Computed values

crystal & symmetry & theory & cell volume (Z = 1) [Å³] & volume per atom [Å³] \\
\hline
Pb2BiSb3O6S6 & P1 & GGA-PBEsol & 344.0 & 19.11 \\